Calculated properties

PBEsol+DMFT run on tetragonal Mn3Co3Ni (I4mm) (remark: not the ground state) finished: electronic heat capacity coefficient γ = 45.997 mJ/(mol K²)
r2SCAN meta-GGA run on monoclinic V11CrB8 (P2/m) finished: energy above hull = 3 meV/atom, cohesive energy = 6.00 eV/atom, states at Fermi level = 0.24 per eV per atom, unenhanced Sommerfeld coefficient = 11.6 mJ/(mol K²), density = 6.00 g/cm³
r2SCAN meta-GGA run on tetragonal ErB2C2 (P4/mbm) finished: isochoric heat capacity (50 K) = 11.5 J/(mol K), isochoric heat capacity (100 K) = 26.5 J/(mol K), isochoric heat capacity (200 K) = 51.5 J/(mol K), isochoric heat capacity (298 K) = 71.0 J/(mol K), isochoric heat capacity (600 K) = 102.0 J/(mol K), isochoric heat capacity (1000 K) = 115.0 J/(mol K)
r2SCAN meta-GGA run on ErPdCu4 (F-43m) finished: energy above hull = 0.0 meV/atom, states at Fermi level = 0.62 per eV per atom, unenhanced Sommerfeld coefficient = 8.76 mJ/(mol K²), density = 10.36 g/cm³
r2SCAN meta-GGA run on hexagonal TiCrGe (P-62m) finished: energy above hull = 8 meV/atom, cohesive energy = 4.46 eV/atom, states at Fermi level = 0.42 per eV per atom, unenhanced Sommerfeld coefficient = 3.00 mJ/(mol K²), density = 6.34 g/cm³
r²SCAN, harmonic, at constant volume run on rhombohedral LaAlO3 (R-3c) finished: harmonic heat capacity at 298 K by r2SCAN = 93.5 J/(mol K); vs experiment: heat capacity 185.29 J/(mol K) for La2Al2O6 (298 K)
r2SCAN meta-GGA run on tetragonal Ca5Mg2Zn2Ga (P4/mbm) finished: energy above hull = 106 meV/atom, cohesive energy = 2.12 eV/atom, states at Fermi level = 0.72 per eV per atom, unenhanced Sommerfeld coefficient = 17.1 mJ/(mol K²), density = 2.63 g/cm³
r2SCAN meta-GGA run on orthorhombic SrMnZr2N4 (Cmcm) finished: energy above hull = 2 meV/atom, cohesive energy = 5.89 eV/atom, states at Fermi level = 0.16 per eV per atom, unenhanced Sommerfeld coefficient = 3.04 mJ/(mol K²), density = 5.94 g/cm³